First-principles data

popovite (Cu5O2(AsO4)2) | r2SCAN+U | shear modulus 41 GPa | Young's modulus 101 GPa
orthorhombic CuCdPdO4 (#74) | r2SCAN+U | electrons per atom (filled shells, Cu 3d) 9.2 | band centre from the valence band top (filled shells, Cu 3d) -3.36 eV | electrons per atom (filled shells, Cd 4d) 9.9 | band centre from the valence band top (filled shells, Cd 4d) -7.25 eV | electrons per atom (filled shells, Pd 4d) 7.9 | band centre from the valence band top (filled shells, Pd 4d) -3.90 eV
Mg3SnO (Pm-3m), on the lattice of Mg3GeO | MACE-MPA-0 (machine-learned potential) | lowest optical phonon at the zone centre (negative if imaginary) 164.2 cm⁻¹
orthorhombic Y2RhB10 (#55) | DFT-r2SCAN | unscreened plasma energy of free electrons 3.27 eV | least unscreened plasma energy over polarisations 2.78 eV | lowest plasmon 18.68 eV | sunlight absorbed by an opaque piece 58 % | daylight through a 10 nm film 35 % | width of hyperbolic range 0.00 eV
monoclinic LiLa2NbO6 (#14) | DFT-HSE06 | theoretical band gap 5.16 eV
SiC (P-6m2) | GW (G₀W₀@r2SCAN) | theoretical band gap 2.65 eV [expt.: SiC (phase not stated): band gap 2.9 eV]
monoclinic Cs5BiMo4O16 (#15), Bi on the Mo site, 8f site at (0.21, 0.31, 0.64), most favorable growth conditions for the defect | r2SCAN with HSE06 band edges | formation energy with Fermi level at valence band top (charge 0) 3.82 eV | formation energy with Fermi level at valence band top (charge -1) 5.72 eV
hexagonal TaSi2 (10-11)/tetragonal ZnGa2S4 (100) interface | r2SCAN+rVV10 | shortest distance across 2.27 Å | interface dipole -1.09 eV
alpha-Sn, Br substitutional, substituted fraction x = 1/32 | TM | density of states within about 0.4 eV of the Fermi level 0.170 states/eV per atom
monoclinic Ba7Ru2O12 (#4) | DFT-r2SCAN | largest atomic moment 1.54 μB | magnetisation 0.00 T | lead of parallel spins over the best other order -8 meV per magnetic atom
monoclinic Cs2Co3RhF12 (#12) | r2SCAN+U | volume 15.7 Å³/atom
LiNbO3-type ZnSnO3 (#161), O self-interstitial | r2SCAN with HSE06 band edges | unpaired electrons (charge +1) 1 | unpaired electrons (charge 0) 0.00 | unpaired electrons (charge -2) 0.00
tetragonal Ba3CaLa2Fe6O16 (#99) | r2SCAN+U | shear modulus 72 GPa | Young's modulus 184 GPa
monoclinic Pd2PtAg2Au2 (#12) | DFT-r2SCAN | unscreened plasma energy of free electrons 4.23 eV | least unscreened plasma energy over polarisations 3.91 eV | plasmonic quality −ε1/ε2 at 633 nm 0.56 | sunlight absorbed by an opaque piece 34 % | daylight through a 10 nm film 26 % | width of hyperbolic range 0.00 eV
ThCr2Si2-type PrCo2Si2 | DFT-r2SCAN | unscreened plasma energy of free electrons 3.80 eV | lowest plasmon 16.48 eV | sunlight absorbed by an opaque piece 49 % | daylight through a 10 nm film 37 % | mean interband ε2 from 800 to 2500 nm 22
defect chalcopyrite CdAl2S4 (I-4), holes | r2SCAN + SOC | highest power factor over relaxation time (300 K) 29 ×10¹⁰ W/(m K² s) | highest power factor over relaxation time (600 K) 34 ×10¹⁰ W/(m K² s) | highest power factor over relaxation time (900 K) 36 ×10¹⁰ W/(m K² s)
rhombohedral Sc6WO12 (#148), neutral vacant Sc site, Sc-rich | DFT-r2SCAN | formation energy 13.12 eV
rhombohedral K4ZnSb2 (#166), (10-10) surface plane, slab thickness = 8.6 Å | DFT-r2SCAN | surface energy 0.31 J/m2
rhombohedral ZrTa3C4 (#166), (01-18) surface plane, slab: large | the study of adsorption in BEEF-vdW (on RPBE's structures) | spread of the adsorption energy of CO over BEEF-vdW's ensemble 0.13 eV
monoclinic Ca2Pd2Al3 (#12) | DFT-r2SCAN (remark: metallic, and in good metals electrons carry most of the heat) | bulk over shear modulus 1.76 | longitudinal sound speed 5.29 km/s | transverse sound speed 3.01 km/s | mean sound speed 3.34 km/s | Debye temperature 364 K | minimum lattice thermal conductivity 0.84 W/(m K)
Cu6TaNbS8 (P-4m2) | DFT-r2SCAN | largest longitudinal e 0.11 C/m² | largest longitudinal d 2.9 pC/N | largest shear d 5.0 pC/N | size of hydrostatic d 0.0 pC/N | largest longitudinal g 51.1 mV m/N | largest thickness coupling k2 0.3 %
CsW3Br3Cl4 (P-31c) | r2SCAN+U+rVV10 and r2SCAN+U | strongest infrared line 170 cm-1 | strongest infrared line's intensity 95.7 km/mol | total infrared intensity 548 km/mol | highest polar longitudinal frequency 324 cm-1
monoclinic La4NiSb (#11) | DFT-r2SCAN | mean Bader basin volume (La) 30.2 Å³ | mean Bader basin volume (Ni) 27.5 Å³ | mean Bader basin volume (Sb) 44.7 Å³
orthorhombic AuAsTe (#46) | r2SCAN+rVV10 | wavelength (dip in reflectance) 550 nm | reflectance (dip in reflectance) 49 %